{"compound": "Fe2CoGe", "space_group": "F-43m, cubic", "method": "r2SCAN+SOC", "total magnetic moment [μB/formula unit]": 5.92}
{"compound": "HfTi4N", "space_group": "C2/c", "method": "r²SCAN", "total magnetic moment [μB/formula unit]": 0.00}
{"compound": "Mo2AlSb3", "space_group": "P-4m2, tetragonal", "method": "optB88-vdW", "remark": "another spin order may be lower", "total magnetic moment [μB/formula unit]": 1.02}
{"compound": "V4TiSSe9", "space_group": "P3m1", "method": "GGA-PBEsol", "remark": "another spin order may be lower", "total magnetic moment [μB/formula unit]": 3.35}
{"compound": "BaCa3Mg8N8", "space_group": "C2/m", "method": "r²SCAN", "total magnetic moment [μB/formula unit]": 0.00}
{"compound": "MnPd7As2", "space_group": "I4/mmm, tetragonal", "method": "r²SCAN", "total magnetic moment [μB/formula unit]": 4.66}
{"compound": "LuAl23B48", "space_group": "R-3m, rhombohedral", "method": "GGA-PBEsol", "total magnetic moment [μB/formula unit]": 0.00}
{"compound": "Sc3Se3S", "space_group": "Pm-3m, cubic", "method": "r2SCAN+rVV10", "total magnetic moment [μB/formula unit]": 0.00}